Calculated properties

Calculations on Hf5N4 [R-3m] with the RPA on the rivals' mixture (on r2SCAN's orbitals) yield a RPA energy with respect to decomposition products of 62 meV/atom.